crystal	space group	theory	remark	result
ZrVH3	Cmcm	MACE-MPA-0 (machine-learned potential)	doubtful: it relaxed to a cell whose proportions differ from the given one's by over 8%	unit-cell volume (20 atoms) 177.1 Å³
LuInS2	R-3m	optB86b-vdW	-	unit-cell volume (hexagonal axes) 290.4 Å³; number of formula units Z 3
PbZrSn5F16	Cc	r2SCAN+rVV10	-	unit-cell volume (Z = 4) 1555 Å³
IrO3	R-3c	r2SCAN	-	unit-cell volume (hexagonal axes) 255.4 Å³; number of atoms in the cell 24
LaBi3O4I4	Amm2	r2SCAN+rVV10	-	unit-cell volume (24 atoms) 600.0 Å³
Cd2STe	P4/mmm	PBEsol	-	unit-cell volume 94.59 Å³; number of formula units Z 1; volume per atom 23.65 Å³
Bi2FeO5	Pnnm	r2SCAN+U+rVV10	-	unit-cell volume 875.5 Å³; number of atoms in the cell 64
CaCo2As2	I4/mmm	SevenNet-l3i5 (machine-learned potential)	-	unit-cell volume 166.5 Å³; number of atoms in the cell 10; volume per atom 16.65 Å³
HfMoTi2Si4	Pm	r2SCAN	-	unit-cell volume 120.4 Å³; number of formula units Z 1
InCuSnS3	P21/m	HSE06	-	unit-cell volume 252.0 Å³; number of formula units Z 2
RbUWO6	Imma	r2SCAN+U	-	unit-cell volume (Z = 4) 623.9 Å³
MgSnAsP	I212121	r2SCAN+rVV10	-	unit-cell volume 416.3 Å³; number of formula units Z 4
Cs8Ta6O19	I4/m	r2SCAN	-	unit-cell volume (Z = 2) 1389 Å³
HgCl2	Pnma	LAK	-	unit-cell volume 337.3 Å³; number of formula units Z 4; volume per atom 28.11 Å³
Lu2Ni2In	P4/mbm	SevenNet-0 (machine-learned potential)	-	unit-cell volume 189.7 Å³; number of atoms in the cell 10
Li4BaAs2	R-3m	PBEsol	-	unit-cell volume (hexagonal axes) 422.9 Å³; number of formula units Z 3
TaNbN2	Pmm2	RPBE	-	unit-cell volume 44.75 Å³; number of formula units Z 1
Sn3Si5Ge4	P31m	PBEsol	-	unit-cell volume (12 atoms) 292.6 Å³
Al6N5P	P3m1	r2SCAN	-	unit-cell volume (12 atoms) 140.5 Å³; volume per atom 11.71 Å³
AgHg2InSe2S2	Fmm2	r2SCAN	-	unit-cell volume (Z = 4) 865.2 Å³
Fe2Pb	P63/mmc	MACE-MPA-0 (machine-learned potential)	-	unit-cell volume 96.42 Å³; number of atoms in the cell 6
SnGe2O6	C222	LDA	-	unit-cell volume 322.6 Å³; number of atoms in the cell 18
ZnHg3STe3	Pmm2	PBEsol	-	unit-cell volume 241.6 Å³; number of atoms in the cell 8
Al2TaNbO8	I-4	SevenNet-l3i5 (machine-learned potential)	-	unit-cell volume (24 atoms) 238.4 Å³
La2V2N3	C2/m	r2SCAN	-	unit-cell volume 205.8 Å³; number of formula units Z 2; volume per atom 14.70 Å³
ThZn2	P6/mmm	PBEsol	-	unit-cell volume 61.84 Å³; number of atoms in the cell 3; volume per atom 20.61 Å³
KCuMo2O8	C2/m	r2SCAN	-	unit-cell volume (24 atoms) 402.5 Å³; volume per atom 16.77 Å³
Y3NiCd2	P-3m1	r2SCAN	-	unit-cell volume 142.3 Å³; number of formula units Z 1; volume per atom 23.71 Å³
Sc3GaN4	Cmmm	PBE	-	unit-cell volume (16 atoms) 177.8 Å³; volume per atom 11.12 Å³
NaHS	R3m	r2SCAN	-	unit-cell volume (hexagonal axes, 9 atoms) 152.5 Å³
RhZnGe	I4/mmm	r2SCAN	-	unit-cell volume (Z = 4) 179.0 Å³
Sb2Hf2O7	Fd-3m	PBEsol	-	unit-cell volume (88 atoms) 1169 Å³